[PET-OMAD-S (machine-learned potential)] Ag1 Zn3 (space group Cmmm): unit cell volume = 116.4 Å³, number of formula units Z = 2
[SevenNet-l3i5 (machine-learned potential)] Sr2CdSb2 (space group Cmc21): volume of the unit cell (20 atoms) = 682.8 Å³, volume per atom = 34.14 Å³
[DFT-r2SCAN] PbS2 (lead(IV) sulfide) (space group Pa-3): cell volume V (12 atoms) = 332.4 Å³
[DFT-r2SCAN] Hf3 Ni6 Zr1 (space group Cm): cell volume = 298.2 Å³, number of formula units Z = 2, volume per atom = 14.91 Å³
[DFT-PBE] Al3 Ir1 Ni1 Pt1 (space group P4mm): unit cell volume = 81.13 Å³, number of formula units Z = 1
[r²SCAN+D4+SOC] La4 S4 Se1 Te1 (space group C2/m): volume of the conventional unit cell = 689.4 Å³, number of formula units Z = 2, volume per atom = 34.47 Å³
[PET-OMat-S (machine-learned potential)] Si6CGe5 (space group P3m1): unit-cell volume (12 atoms) = 239.0 Å³
[r²SCAN+rVV10] ZnAl2O4 spinel (space group Fd-3m): cell volume (Z = 8) = 524.2 Å³, volume per atom = 9.360 Å³